{"formula": "Mg4VO5", "sg": "I4/m", "xc": "r²SCAN+U", "vibrational free energy F_vib at T = 50 K [meV per atom]": 72, "vibrational free energy F_vib at T = 100 K [meV per atom]": 72, "vibrational free energy F_vib at T = 200 K [meV per atom]": 67, "vibrational free energy F_vib at T = 298 K [meV per atom]": 56, "vibrational free energy F_vib at T = 600 K [meV per atom]": -13, "vibrational free energy F_vib at T = 1000 K [meV per atom]": -161}
{"formula": "Cu3AsS4", "sg": "Pmn21", "xc": "r2SCAN meta-GGA", "vibrational free energy F_vib at T = 50 K [meV per atom]": 37, "vibrational free energy F_vib at T = 100 K [meV per atom]": 33, "vibrational free energy F_vib at T = 200 K [meV per atom]": 16, "vibrational free energy F_vib at T = 298 K [meV per atom]": -11, "vibrational free energy F_vib at T = 600 K [meV per atom]": -137, "vibrational free energy F_vib at T = 1000 K [meV per atom]": -362}
{"formula": "Li4GeS4", "sg": "Pnma", "xc": "r2SCAN meta-GGA", "vibrational free energy F_vib at T = 50 K [meV per atom]": 47, "vibrational free energy F_vib at T = 100 K [meV per atom]": 45, "vibrational free energy F_vib at T = 200 K [meV per atom]": 32, "vibrational free energy F_vib at T = 298 K [meV per atom]": 11, "vibrational free energy F_vib at T = 600 K [meV per atom]": -96, "vibrational free energy F_vib at T = 1000 K [meV per atom]": -295}
{"formula": "Bi3InTe6", "sg": "R3m", "xc": "r²SCAN+rVV10", "vibrational free energy F_vib at T = 50 K [meV per atom]": 14, "vibrational free energy F_vib at T = 100 K [meV per atom]": 4, "vibrational free energy F_vib at T = 200 K [meV per atom]": -30, "vibrational free energy F_vib at T = 298 K [meV per atom]": -76, "vibrational free energy F_vib at T = 600 K [meV per atom]": -263, "vibrational free energy F_vib at T = 1000 K [meV per atom]": -570}
{"formula": "RbZn4As3", "sg": "P4/mmm", "xc": "r2SCAN meta-GGA", "vibrational free energy F_vib at T = 50 K [meV per atom]": 22, "vibrational free energy F_vib at T = 100 K [meV per atom]": 15, "vibrational free energy F_vib at T = 200 K [meV per atom]": -12, "vibrational free energy F_vib at T = 298 K [meV per atom]": -50, "vibrational free energy F_vib at T = 600 K [meV per atom]": -211, "vibrational free energy F_vib at T = 1000 K [meV per atom]": -484}
{"formula": "ordered CuGeAs0.5P1.5", "sg": "C2", "xc": "r2SCAN meta-GGA", "vibrational free energy F_vib at T = 50 K [meV per atom]": 40, "vibrational free energy F_vib at T = 100 K [meV per atom]": 36, "vibrational free energy F_vib at T = 200 K [meV per atom]": 21, "vibrational free energy F_vib at T = 298 K [meV per atom]": -5, "vibrational free energy F_vib at T = 600 K [meV per atom]": -125, "vibrational free energy F_vib at T = 1000 K [meV per atom]": -342}
{"formula": "K2Mn(SO4)2·2H2O", "sg": "P-1", "xc": "r²SCAN+U", "vibrational free energy F_vib at T = 50 K [meV per atom]": 130, "vibrational free energy F_vib at T = 100 K [meV per atom]": 128, "vibrational free energy F_vib at T = 200 K [meV per atom]": 118, "vibrational free energy F_vib at T = 298 K [meV per atom]": 103, "vibrational free energy F_vib at T = 600 K [meV per atom]": 25, "vibrational free energy F_vib at T = 1000 K [meV per atom]": -126}
{"formula": "PdRuF6", "sg": "R-3", "xc": "r2SCAN meta-GGA", "vibrational free energy F_vib at T = 50 K [meV per atom]": 53, "vibrational free energy F_vib at T = 100 K [meV per atom]": 51, "vibrational free energy F_vib at T = 200 K [meV per atom]": 38, "vibrational free energy F_vib at T = 298 K [meV per atom]": 17, "vibrational free energy F_vib at T = 600 K [meV per atom]": -86, "vibrational free energy F_vib at T = 1000 K [meV per atom]": -280}
{"formula": "GeSb2Te4", "sg": "R3m", "xc": "r²SCAN+rVV10", "vibrational free energy F_vib at T = 50 K [meV per atom]": 16, "vibrational free energy F_vib at T = 100 K [meV per atom]": 7, "vibrational free energy F_vib at T = 200 K [meV per atom]": -24, "vibrational free energy F_vib at T = 298 K [meV per atom]": -68, "vibrational free energy F_vib at T = 600 K [meV per atom]": -246, "vibrational free energy F_vib at T = 1000 K [meV per atom]": -543}
{"formula": "Ca4P2Te", "sg": "I-42d", "xc": "r²SCAN+rVV10", "vibrational free energy F_vib at T = 50 K [meV per atom]": 31, "vibrational free energy F_vib at T = 100 K [meV per atom]": 28, "vibrational free energy F_vib at T = 200 K [meV per atom]": 10, "vibrational free energy F_vib at T = 298 K [meV per atom]": -19, "vibrational free energy F_vib at T = 600 K [meV per atom]": -150, "vibrational free energy F_vib at T = 1000 K [meV per atom]": -383}
{"formula": "YMnSi", "sg": "P4/nmm", "xc": "r2SCAN meta-GGA", "vibrational free energy F_vib at T = 50 K [meV per atom]": 37, "vibrational free energy F_vib at T = 100 K [meV per atom]": 34, "vibrational free energy F_vib at T = 200 K [meV per atom]": 20, "vibrational free energy F_vib at T = 298 K [meV per atom]": -5, "vibrational free energy F_vib at T = 600 K [meV per atom]": -125, "vibrational free energy F_vib at T = 1000 K [meV per atom]": -341}
{"formula": "ordered CdSe0.25S0.75", "sg": "Pmn21", "xc": "r²SCAN+rVV10", "vibrational free energy F_vib at T = 50 K [meV per atom]": 29, "vibrational free energy F_vib at T = 100 K [meV per atom]": 23, "vibrational free energy F_vib at T = 200 K [meV per atom]": -1, "vibrational free energy F_vib at T = 298 K [meV per atom]": -35, "vibrational free energy F_vib at T = 600 K [meV per atom]": -184, "vibrational free energy F_vib at T = 1000 K [meV per atom]": -439}
{"formula": "Sr3CoON2", "sg": "P4/mmm", "xc": "r2SCAN meta-GGA", "vibrational free energy F_vib at T = 50 K [meV per atom]": 45, "vibrational free energy F_vib at T = 100 K [meV per atom]": 43, "vibrational free energy F_vib at T = 200 K [meV per atom]": 28, "vibrational free energy F_vib at T = 298 K [meV per atom]": 4, "vibrational free energy F_vib at T = 600 K [meV per atom]": -111, "vibrational free energy F_vib at T = 1000 K [meV per atom]": -320}
{"formula": "Tl2Pt2O7", "sg": "Fd-3m", "xc": "r2SCAN meta-GGA", "vibrational free energy F_vib at T = 50 K [meV per atom]": 67, "vibrational free energy F_vib at T = 100 K [meV per atom]": 65, "vibrational free energy F_vib at T = 200 K [meV per atom]": 55, "vibrational free energy F_vib at T = 298 K [meV per atom]": 37, "vibrational free energy F_vib at T = 600 K [meV per atom]": -52, "vibrational free energy F_vib at T = 1000 K [meV per atom]": -225}
{"formula": "NdCrOSe2", "sg": "C2/m", "xc": "r2SCAN meta-GGA", "vibrational free energy F_vib at T = 50 K [meV per atom]": 39, "vibrational free energy F_vib at T = 100 K [meV per atom]": 36, "vibrational free energy F_vib at T = 200 K [meV per atom]": 21, "vibrational free energy F_vib at T = 298 K [meV per atom]": -5, "vibrational free energy F_vib at T = 600 K [meV per atom]": -125, "vibrational free energy F_vib at T = 1000 K [meV per atom]": -343}
{"formula": "ZnTeO4", "sg": "P2/c", "xc": "r2SCAN meta-GGA", "vibrational free energy F_vib at T = 50 K [meV per atom]": 71, "vibrational free energy F_vib at T = 100 K [meV per atom]": 69, "vibrational free energy F_vib at T = 200 K [meV per atom]": 61, "vibrational free energy F_vib at T = 298 K [meV per atom]": 46, "vibrational free energy F_vib at T = 600 K [meV per atom]": -36, "vibrational free energy F_vib at T = 1000 K [meV per atom]": -200}
{"formula": "BaBAsS4", "sg": "Pnma", "xc": "r²SCAN+rVV10", "vibrational free energy F_vib at T = 50 K [meV per atom]": 48, "vibrational free energy F_vib at T = 100 K [meV per atom]": 44, "vibrational free energy F_vib at T = 200 K [meV per atom]": 27, "vibrational free energy F_vib at T = 298 K [meV per atom]": 0.0, "vibrational free energy F_vib at T = 600 K [meV per atom]": -121, "vibrational free energy F_vib at T = 1000 K [meV per atom]": -339}
{"formula": "BaNiMo2O8", "sg": "R-3", "xc": "r²SCAN+U", "vibrational free energy F_vib at T = 50 K [meV per atom]": 67, "vibrational free energy F_vib at T = 100 K [meV per atom]": 65, "vibrational free energy F_vib at T = 200 K [meV per atom]": 52, "vibrational free energy F_vib at T = 298 K [meV per atom]": 32, "vibrational free energy F_vib at T = 600 K [meV per atom]": -66, "vibrational free energy F_vib at T = 1000 K [meV per atom]": -250}
{"formula": "CuScOS", "sg": "P4/nmm", "xc": "r2SCAN meta-GGA", "vibrational free energy F_vib at T = 50 K [meV per atom]": 47, "vibrational free energy F_vib at T = 100 K [meV per atom]": 44, "vibrational free energy F_vib at T = 200 K [meV per atom]": 30, "vibrational free energy F_vib at T = 298 K [meV per atom]": 6, "vibrational free energy F_vib at T = 600 K [meV per atom]": -107, "vibrational free energy F_vib at T = 1000 K [meV per atom]": -314}
{"formula": "BaGa2Se4", "sg": "I422", "xc": "r²SCAN+rVV10", "vibrational free energy F_vib at T = 50 K [meV per atom]": 25, "vibrational free energy F_vib at T = 100 K [meV per atom]": 20, "vibrational free energy F_vib at T = 298 K [meV per atom]": -40, "vibrational free energy F_vib at T = 600 K [meV per atom]": -192, "vibrational free energy F_vib at T = 1000 K [meV per atom]": -453}
{"formula": "Y2P4O13", "sg": "C2221", "xc": "r2SCAN meta-GGA", "vibrational free energy F_vib at T = 50 K [meV per atom]": 95, "vibrational free energy F_vib at T = 100 K [meV per atom]": 94, "vibrational free energy F_vib at T = 200 K [meV per atom]": 85, "vibrational free energy F_vib at T = 298 K [meV per atom]": 71, "vibrational free energy F_vib at T = 600 K [meV per atom]": -3, "vibrational free energy F_vib at T = 1000 K [meV per atom]": -152}
{"formula": "K3Ta(O2)4", "sg": "I-42m", "xc": "r2SCAN meta-GGA", "vibrational free energy F_vib at T = 50 K [meV per atom]": 59, "vibrational free energy F_vib at T = 100 K [meV per atom]": 56, "vibrational free energy F_vib at T = 200 K [meV per atom]": 41, "vibrational free energy F_vib at T = 298 K [meV per atom]": 18, "vibrational free energy F_vib at T = 600 K [meV per atom]": -89, "vibrational free energy F_vib at T = 1000 K [meV per atom]": -286}
{"formula": "6H-perovskite Ba3MgSb2O9", "xc": "r2SCAN meta-GGA", "vibrational free energy F_vib at T = 50 K [meV per atom]": 58, "vibrational free energy F_vib at T = 100 K [meV per atom]": 56, "vibrational free energy F_vib at T = 200 K [meV per atom]": 43, "vibrational free energy F_vib at T = 298 K [meV per atom]": 23, "vibrational free energy F_vib at T = 600 K [meV per atom]": -77, "vibrational free energy F_vib at T = 1000 K [meV per atom]": -266}
{"formula": "Al4SnO7", "sg": "Pmn21", "xc": "r2SCAN meta-GGA", "vibrational free energy F_vib at T = 50 K [meV per atom]": 84, "vibrational free energy F_vib at T = 100 K [meV per atom]": 83, "vibrational free energy F_vib at T = 200 K [meV per atom]": 75, "vibrational free energy F_vib at T = 298 K [meV per atom]": 61, "vibrational free energy F_vib at T = 600 K [meV per atom]": -13, "vibrational free energy F_vib at T = 1000 K [meV per atom]": -164}
{"formula": "K6Si2O7", "sg": "P21/c", "xc": "r2SCAN meta-GGA", "vibrational free energy F_vib at T = 50 K [meV per atom]": 61, "vibrational free energy F_vib at T = 100 K [meV per atom]": 58, "vibrational free energy F_vib at T = 200 K [meV per atom]": 44, "vibrational free energy F_vib at T = 298 K [meV per atom]": 22, "vibrational free energy F_vib at T = 600 K [meV per atom]": -84, "vibrational free energy F_vib at T = 1000 K [meV per atom]": -279}
{"formula": "rhombohedral BiAlO3", "xc": "r2SCAN meta-GGA", "vibrational free energy F_vib at T = 50 K [meV per atom]": 66, "vibrational free energy F_vib at T = 100 K [meV per atom]": 64, "vibrational free energy F_vib at T = 200 K [meV per atom]": 55, "vibrational free energy F_vib at T = 298 K [meV per atom]": 38, "vibrational free energy F_vib at T = 600 K [meV per atom]": -50, "vibrational free energy F_vib at T = 1000 K [meV per atom]": -222}
{"formula": "CuZnPtO4", "sg": "Imma", "xc": "r2SCAN meta-GGA", "vibrational free energy F_vib at T = 50 K [meV per atom]": 67, "vibrational free energy F_vib at T = 100 K [meV per atom]": 66, "vibrational free energy F_vib at T = 200 K [meV per atom]": 57, "vibrational free energy F_vib at T = 298 K [meV per atom]": 41, "vibrational free energy F_vib at T = 600 K [meV per atom]": -44, "vibrational free energy F_vib at T = 1000 K [meV per atom]": -212}
{"formula": "BaCr(PO4)2", "sg": "C2/m", "xc": "r²SCAN+U", "vibrational free energy F_vib at T = 50 K [meV per atom]": 88, "vibrational free energy F_vib at T = 100 K [meV per atom]": 86, "vibrational free energy F_vib at T = 200 K [meV per atom]": 78, "vibrational free energy F_vib at T = 298 K [meV per atom]": 63, "vibrational free energy F_vib at T = 600 K [meV per atom]": -14, "vibrational free energy F_vib at T = 1000 K [meV per atom]": -168}
{"formula": "SrTaO3", "sg": "Pnma", "xc": "r2SCAN meta-GGA", "vibrational free energy F_vib at T = 50 K [meV per atom]": 57, "vibrational free energy F_vib at T = 100 K [meV per atom]": 54, "vibrational free energy F_vib at T = 200 K [meV per atom]": 42, "vibrational free energy F_vib at T = 298 K [meV per atom]": 22, "vibrational free energy F_vib at T = 600 K [meV per atom]": -79, "vibrational free energy F_vib at T = 1000 K [meV per atom]": -269}
{"formula": "InAlS3", "sg": "Cmc21", "xc": "r²SCAN+rVV10", "vibrational free energy F_vib at T = 50 K [meV per atom]": 44, "vibrational free energy F_vib at T = 100 K [meV per atom]": 41, "vibrational free energy F_vib at T = 200 K [meV per atom]": 26, "vibrational free energy F_vib at T = 298 K [meV per atom]": 2, "vibrational free energy F_vib at T = 600 K [meV per atom]": -113, "vibrational free energy F_vib at T = 1000 K [meV per atom]": -323}
{"formula": "PbCu3V2O8Cl2", "sg": "Ibam", "xc": "r2SCAN meta-GGA", "vibrational free energy F_vib at T = 50 K [meV per atom]": 60, "vibrational free energy F_vib at T = 100 K [meV per atom]": 58, "vibrational free energy F_vib at T = 200 K [meV per atom]": 45, "vibrational free energy F_vib at T = 298 K [meV per atom]": 24, "vibrational free energy F_vib at T = 600 K [meV per atom]": -78, "vibrational free energy F_vib at T = 1000 K [meV per atom]": -269}
{"formula": "ZnInF3", "sg": "Pm-3m", "xc": "r2SCAN meta-GGA", "vibrational free energy F_vib at T = 50 K [meV per atom]": 31, "vibrational free energy F_vib at T = 100 K [meV per atom]": 26, "vibrational free energy F_vib at T = 200 K [meV per atom]": 4, "vibrational free energy F_vib at T = 298 K [meV per atom]": -29, "vibrational free energy F_vib at T = 600 K [meV per atom]": -171, "vibrational free energy F_vib at T = 1000 K [meV per atom]": -418}